DFT results

- CaEu4F10 (#71): r2SCAN meta-GGA ΔHf -4.11 eV atom⁻¹
- CsNaFe2Br8 (P-1): r2SCAN+U+rVV10 ΔHf -1.08 eV atom⁻¹
- ordered La3SiTe1.5S0.5 (#12): r2SCAN+rVV10 ΔHf -1.65 eV atom⁻¹
- NH4OsCl6 (#2): r2SCAN+rVV10 ΔHf -0.73 eV atom⁻¹
- NaTlMgI4 (#11): r2SCAN+rVV10 ΔHf -1.09 eV atom⁻¹
- Ti3Ag2Al (P4/mmm): r2SCAN meta-GGA ΔHf -0.09 eV atom⁻¹
- BaAgI3 (#12): optB88-vdW (remark: doubtful: it includes the strain energy of another functional's geometry) ΔHf -1.50 eV atom⁻¹
- Ca2LuWO6 (C2/m): GGA-PBEsol ΔHf -2.90 eV atom⁻¹
- ZrTi3N4O2 (Cm): GGA-PBEsol ΔHf -2.04 eV atom⁻¹
- Sr2SbCl (#166): PET-OMat-S (machine-learned potential) ΔHf -1.60 eV atom⁻¹
- AlB2-type zirconium diboride: revPBE+D3 ΔHf -1.15 eV atom⁻¹ [experiment: formation enthalpy -322.6 kJ/mol (single crystal, 298.15 K, recommended value)]
- Sr3Rh2O6 (#167): r2SCAN meta-GGA ΔHf -2.10 eV atom⁻¹
- SrFeGe (#129): r2SCAN meta-GGA ΔHf -0.32 eV atom⁻¹
- LuFe0.5V0.5O3 (#62), random solid solution: r2SCAN+U ΔHf -3.04 eV atom⁻¹
- CrRu3 (#194): r2SCAN meta-GGA ΔHf 0.04 eV atom⁻¹
- NaSmP4O12 (#14): r2SCAN meta-GGA ΔHf -2.65 eV atom⁻¹